First-principles data

With HSE06, we obtain for BaC2CsO6 (C2/c) a maximum magnitude of the atomic-sphere moment μ(O) of 0.11 Bohr magnetons.
With HSE06, we obtain for O12V5 (P21/c) a maximum magnitude of the atomic-sphere moment μ(V) of 0.72 Bohr magnetons.
With HSE06, we obtain for Li3O8V5 (C2/m) a maximum magnitude of the atomic-sphere moment μ(V) of 2.09 Bohr magnetons.
Calculations on MoNa3O6Y2 (C2/m) with HSE06 yield a maximum magnitude of the atomic-sphere moment μ(Mo) of 1.78 Bohr magnetons.
Calculations on NiO4Rh (P2/m) with HSE06 yield a maximum magnitude of the atomic-sphere moment μ(Ni) of 0.83 Bohr magnetons, a maximum magnitude of the atomic-sphere moment μ(Rh) of 0.71 Bohr magnetons and a maximum magnitude of the atomic-sphere moment μ(O) of 0.26 Bohr magnetons.
Calculations on CaCr2HK3O8 (C2/m) with HSE06 yield a maximum magnitude of the atomic-sphere moment μ(Cr) of 0.77 Bohr magnetons.
With HSE06, we obtain for Br6Rb2U (Fm-3m) a maximum magnitude of the atomic-sphere moment μ(U) of 1.93 Bohr magnetons.
Calculations on Cl5CoHgK (C2/c) with HSE06 yield a maximum magnitude of the atomic-sphere moment μ(Co) of 2.60 Bohr magnetons.